{"formula": "schuetteite (basic mercuric sulfate)", "sg": "No. 152", "xc": "r2SCAN + SOC", "valence spin splitting [meV]": 10, "valence spin splitting coefficient α [eV Å]": 0.10, "conduction spin splitting [meV]": 0.00}
{"formula": "HgFr2Cl4", "sg": "No. 139", "xc": "r2SCAN + SOC", "valence spin splitting [meV]": 0.00, "valence spin splitting coefficient α [eV Å]": 0.00, "conduction spin splitting [meV]": 0.00, "conduction spin splitting coefficient α [eV Å]": 0.00}
{"formula": "C22H42", "sg": "No. 2", "xc": "r2SCAN + SOC", "valence spin splitting [meV]": 0.00, "valence spin splitting coefficient α [eV Å]": 0.00, "conduction spin splitting [meV]": 0.00, "conduction spin splitting coefficient α [eV Å]": 0.00}
{"formula": "In2TlNaI4", "sg": "No. 10", "xc": "r2SCAN + SOC", "valence spin splitting [meV]": 0.00, "valence spin splitting coefficient α [eV Å]": 0.00, "conduction spin splitting [meV]": 0.00, "conduction spin splitting coefficient α [eV Å]": 0.00}
{"formula": "ScBa2O3F", "sg": "No. 129", "xc": "r2SCAN + SOC", "valence spin splitting [meV]": 0.00, "valence spin splitting coefficient α [eV Å]": 0.00, "conduction spin splitting [meV]": 0.00, "conduction spin splitting coefficient α [eV Å]": 0.00}
{"formula": "GaTl3Rb2Br6", "sg": "No. 12", "xc": "r2SCAN + SOC", "valence spin splitting [meV]": 0.00, "valence spin splitting coefficient α [eV Å]": 0.00, "conduction spin splitting [meV]": 0.00, "conduction spin splitting coefficient α [eV Å]": 0.00}
{"formula": "zinc tellurite", "sg": "No. 14", "xc": "r2SCAN + SOC", "valence spin splitting [meV]": 0.00, "valence spin splitting coefficient α [eV Å]": 0.00, "conduction spin splitting [meV]": 0.00, "conduction spin splitting coefficient α [eV Å]": 0.00}
{"formula": "HfPtBa2O6", "sg": "No. 225", "xc": "r2SCAN + SOC", "valence spin splitting [meV]": 0.00, "valence spin splitting coefficient α [eV Å]": 0.00, "conduction spin splitting [meV]": 0.00, "conduction spin splitting coefficient α [eV Å]": 0.00}
{"formula": "NH4I3", "sg": "No. 62", "xc": "r2SCAN + SOC", "valence spin splitting [meV]": 0.00, "valence spin splitting coefficient α [eV Å]": 0.00, "conduction spin splitting [meV]": 0.00, "conduction spin splitting coefficient α [eV Å]": 0.00}
{"formula": "NpAc2LaO8", "sg": "No. 10", "xc": "r2SCAN + SOC", "valence spin splitting [meV]": 0.00, "valence spin splitting coefficient α [eV Å]": 0.00, "conduction spin splitting [meV]": 0.00, "conduction spin splitting coefficient α [eV Å]": 0.00}
{"formula": "C34H30N4O2", "sg": "No. 2", "xc": "r2SCAN + SOC", "valence spin splitting [meV]": 0.00, "valence spin splitting coefficient α [eV Å]": 0.00, "conduction spin splitting [meV]": 0.00, "conduction spin splitting coefficient α [eV Å]": 0.00}
{"formula": "RhNaSeS", "sg": "No. 160", "xc": "r2SCAN + SOC", "valence spin splitting [meV]": 41, "conduction spin splitting [meV]": 20}
{"formula": "C16H10N4", "sg": "No. 2", "xc": "r2SCAN + SOC", "valence spin splitting [meV]": 0.00, "valence spin splitting coefficient α [eV Å]": 0.00, "conduction spin splitting [meV]": 0.00, "conduction spin splitting coefficient α [eV Å]": 0.00}
{"formula": "C12H12BrPS", "sg": "No. 2", "xc": "r2SCAN + SOC", "valence spin splitting [meV]": 0.00, "valence spin splitting coefficient α [eV Å]": 0.00, "conduction spin splitting [meV]": 0.00, "conduction spin splitting coefficient α [eV Å]": 0.00}
{"formula": "C11H14Cl2O", "sg": "No. 4", "xc": "r2SCAN + SOC", "valence spin splitting [meV]": 0.00, "conduction spin splitting [meV]": 0.00}
{"formula": "CdNa6I8", "sg": "No. 225", "xc": "r2SCAN + SOC", "valence spin splitting [meV]": 0.00, "valence spin splitting coefficient α [eV Å]": 0.00, "conduction spin splitting [meV]": 0.00, "conduction spin splitting coefficient α [eV Å]": 0.00}
{"formula": "Rb2CsSbSe4", "sg": "No. 82", "xc": "r2SCAN + SOC", "valence spin splitting [meV]": 3, "valence spin splitting coefficient α [eV Å]": 0.07, "conduction spin splitting [meV]": 0.00}
{"formula": "Bi3LiO4Cl2", "sg": "No. 38", "xc": "r2SCAN + SOC", "valence spin splitting [meV]": 13, "conduction spin splitting [meV]": 180, "conduction spin splitting coefficient α [eV Å]": 1.3}
{"formula": "ThNaKF6", "sg": "No. 147", "xc": "r2SCAN + SOC", "valence spin splitting [meV]": 0.00, "valence spin splitting coefficient α [eV Å]": 0.00, "conduction spin splitting [meV]": 0.00, "conduction spin splitting coefficient α [eV Å]": 0.00}
{"formula": "C10H10Cl2N2S2Zn", "sg": "No. 15", "xc": "r2SCAN + SOC", "valence spin splitting [meV]": 0.00, "valence spin splitting coefficient α [eV Å]": 0.00, "conduction spin splitting [meV]": 0.00, "conduction spin splitting coefficient α [eV Å]": 0.00}
{"formula": "Tl3KCs2Br6", "sg": "No. 12", "xc": "r2SCAN + SOC", "valence spin splitting [meV]": 0.00, "valence spin splitting coefficient α [eV Å]": 0.00, "conduction spin splitting [meV]": 0.00, "conduction spin splitting coefficient α [eV Å]": 0.00}
{"formula": "CoMg2NaH8", "sg": "No. 164", "xc": "r2SCAN + SOC", "valence spin splitting [meV]": 0.00, "valence spin splitting coefficient α [eV Å]": 0.00, "conduction spin splitting [meV]": 0.00, "conduction spin splitting coefficient α [eV Å]": 0.00}
{"formula": "C16H14IN5", "sg": "P21", "xc": "r2SCAN + SOC", "valence spin splitting [meV]": 0.00, "conduction spin splitting [meV]": 5}
{"formula": "SnSc3K3S8", "sg": "No. 166", "xc": "r2SCAN + SOC", "valence spin splitting [meV]": 0.00, "valence spin splitting coefficient α [eV Å]": 0.00, "conduction spin splitting [meV]": 0.00, "conduction spin splitting coefficient α [eV Å]": 0.00}
{"formula": "Tl2GeIBr3", "sg": "No. 107", "xc": "r2SCAN + SOC", "valence spin splitting [meV]": 0.00, "valence spin splitting coefficient α [eV Å]": 0.07, "conduction spin splitting [meV]": 0.00, "conduction spin splitting coefficient α [eV Å]": 0.06}
{"formula": "ZnAg2Br4", "sg": "No. 121", "xc": "r2SCAN + SOC", "valence spin splitting [meV]": 0.00, "valence spin splitting coefficient α [eV Å]": 0.12, "conduction spin splitting [meV]": 0.00}
{"formula": "TaK2FrPo4", "sg": "No. 121", "xc": "r2SCAN + SOC", "valence spin splitting [meV]": 18, "valence spin splitting coefficient α [eV Å]": 0.34, "conduction spin splitting [meV]": 5, "conduction spin splitting coefficient α [eV Å]": 0.15}
{"formula": "BaGe2F6", "sg": "No. 15", "xc": "r2SCAN + SOC", "valence spin splitting [meV]": 0.00, "valence spin splitting coefficient α [eV Å]": 0.00, "conduction spin splitting [meV]": 0.00, "conduction spin splitting coefficient α [eV Å]": 0.00}
{"formula": "LiHfCO7P", "sg": "No. 31", "xc": "r2SCAN + SOC", "valence spin splitting [meV]": 0.00, "conduction spin splitting [meV]": 31, "conduction spin splitting coefficient α [eV Å]": 0.17}
{"formula": "Y2Ba3O6", "sg": "No. 139", "xc": "r2SCAN + SOC", "valence spin splitting [meV]": 0.00, "valence spin splitting coefficient α [eV Å]": 0.00, "conduction spin splitting [meV]": 0.00, "conduction spin splitting coefficient α [eV Å]": 0.00}
{"formula": "C22H13BrO3", "sg": "No. 2", "xc": "r2SCAN + SOC", "valence spin splitting [meV]": 0.00, "valence spin splitting coefficient α [eV Å]": 0.00, "conduction spin splitting [meV]": 0.00, "conduction spin splitting coefficient α [eV Å]": 0.00}
{"formula": "C6H7BrClN", "sg": "No. 2", "xc": "r2SCAN + SOC", "valence spin splitting [meV]": 0.00, "valence spin splitting coefficient α [eV Å]": 0.00, "conduction spin splitting [meV]": 0.00, "conduction spin splitting coefficient α [eV Å]": 0.00}